Calculated properties

r2SCAN+U gives nickel manganite (NiMn2O4) [Imma] a calculated lowest direct bandgap of 0.94 eV.